r2SCAN run on KDyTe2 [No. 166] (remark: other calculations of this phase find no net moment) finished: magnetic moment = 4.91 μB/formula unit
r2SCAN run on Mn4FeRh7Si4 [No. 215] (remark: another spin order may be lower) finished: magnetic moment = 19.06 μB/formula unit